LiTiO2 (Imma)
functional: DFT-r2SCAN
net moment: 0.00 μB/formula unit

MnPt2Al (Cmmm)
functional: EV93
remark: not the ground state
net moment per formula unit: 4.24 μB

Fe5Sn4Si (P4/mmm)
functional: DFT-r2SCAN
remark: another spin order may be lower
total spin moment: 6.41 μB/formula unit

Ir9HgSn8Bi2 (R-3m)
functional: DFT-r2SCAN
total spin moment: 0.00 μB per formula unit

Cs3Pt6Sn2Ge4 (Fmmm)
functional: DFT-r2SCAN
magnetic moment per formula unit: 0.00 μB

EuPO4 (P21/c)
functional: DFT (LDA)
net magnetic moment: 6.0 μB/formula unit

KNa3AgF5 (R3m)
functional: r2SCAN+U
net magnetic moment per formula unit: 0.00 μB

monoclinic CuO (C2/c)
functional: SCAN
remark: in its own antiferromagnetic order
magnetic moment: 0.00 μB/formula unit

Y2Ru3Ga4 (Fmmm)
functional: DFT-r2SCAN
net moment: 0.00 μB/formula unit

Tb2ScNi6Al9 (P6/mmm)
functional: DFT-r2SCAN
remark: 4f moments left out
total magnetic moment per formula unit: 0.00 μB

Lu2HfO4S (Cmc21)
functional: DFT-r2SCAN
magnetic moment per formula unit: 0.00 μB

Ni3Pd (Fmmm)
functional: r2SCAN+rVV10
remark: another spin order may be lower
magnetic moment per formula unit: 2.70 μB

CaReB4 (Cmmm)
functional: DFT-r2SCAN
magnetic moment per formula unit: 0.00 μB

MnSbSe2I (C2/m)
functional: DFT (LDA)
remark: other calculations of this phase find no net moment
net moment: 5.0 μB/formula unit

Co3Cu3Ni2 (Pmm2)
functional: DFT-PBEsol
remark: another spin order may be lower
net moment per formula unit: 5.65 μB

PuCoC2 (Amm2)
functional: rVV10
remark: other calculations of this phase find no net moment
total magnetic moment: 4.90 μB per formula unit